First-principles data

tremolite (Ca2Mg5Si8O22(OH)2) / r2SCAN / energy of cohesion 5.99 eV per atom